1. spinel ZnGa₂O₄: r2SCAN+U, scaled to measurement r²SCAN+U emission energy Eem of Mn²⁺ 2.47 eV
2. BaB₂S₄ in P4/nbm, temperature: 300: Boltzmann equation in r2SCAN lattice thermal conductivity (κxx + κyy + κzz)/3 at 300 K (r2SCAN, BTE) 8.33 W/m·K, r2SCAN phonon thermal conductivity κph in the direction of poorest heat conduction at 300 K 3.13 W/m·K, κph anisotropy (most conductive over least conductive direction) at T = 300 K in r2SCAN 6.0, mean relative phonon linewidth at 300 K (r2SCAN) 1.6 %, wave-like tunneling fraction of the lattice thermal conductivity at 300 K from the Boltzmann transport equation with r2SCAN 2 %